First-principles data

- LiNiGeO₄ [Imma]: r2SCAN+U hull distance 7 meV atom⁻¹, theoretical density 5.00 g/cm³